1. GaCu2SrF8 [P-1]: r2SCAN meta-GGA shear modulus 17.7 GPa, Young's modulus 47.1 GPa, Poisson ratio 0.33, density 4.53 g/cm³, hydrostatic bulk modulus 41.5 GPa, universal anisotropy index 4.6
2. NiLaCN [P4/nmm]: r2SCAN meta-GGA states at the Fermi level 0.33 per eV per atom
3. TiNbWAl [P4mm], (110) surface, 9.2 Å film: HSE06 hybrid DFT density of states within about 0.2 eV of the Fermi level 0.523 states/eV per atom
4. ScInB2O6 [R-3], tin atom occupying an indium lattice site: r2SCAN with HSE06 band edges transition level above valence band (+1/-1) 4.26 eV, transition level below conduction band (+1/-1) 1.71 eV
5. Y2LaSrSe4 [P2/m]: r2SCAN+rVV10 absorption of a small sphere in water (400 to 700 nm) 30 μm²/μm³, absorption of a small sphere in water (700 to 1350 nm) 22 μm²/μm³
6. ordered Rb0.5Cs0.5AgAuP [C2]: GGA-PBEsol longitudinal speed of sound in a polycrystal 2.664 km/s, transverse speed of sound in a polycrystal 0.991 km/s, elastic Debye temperature 106.3 K
7. MnPO4 [C2/c], at 300 K: r2SCAN+U median free path (heat carriers) 37 nm, median speed (heat carriers) 3.8 km/s, median lifetime (heat carriers) 8.9 ps
8. EuKF4 [Pnma]: r2SCAN meta-GGA calculated least direct gap 0.88 eV
9. Al3FeTi3Si2 [P-62m]: r2SCAN meta-GGA shear modulus 81.2 GPa, Young's modulus 202 GPa, Poisson ratio 0.25, density 4.22 g/cm³, hydrostatic bulk modulus 132 GPa, universal anisotropy index 0.30
10. Mg2OSe [Pmmn], selenium self-interstitial, under the most favorable growth conditions for the defect: r2SCAN with HSE06 band edges formation energy with Fermi level in mid gap 3.32 eV
11. Zn6STe5 [P3m1]: PET-MAD-S 1.6 (machine-learned potential) volume 27.0 Å³/atom
12. Ni3Hf [P63/mmc]: r2SCAN meta-GGA formation energy -0.49 eV/atom